Calculated properties

formula, symmetry, theory, long-wavelength limit of the optical refractive index n∞, optical permittivity ε_opt, index of refraction at 589 nm, static electronic birefringence, Δn(589 nm), threshold energy for direct absorption of 1 per micrometer [eV]
triclinic Br10RuY6, "P-1, No. 2", r2SCAN+rVV10 shifted to the HSE06 gap, 2.62, 6.87, 2.60, 0.301, 0.214, 0.70
Li3Ni2Fe2O8, P-1, r2SCAN+U shifted to the HSE06 gap, 2.51, 6.29, 3.00, 0.344, 0.820, 1.72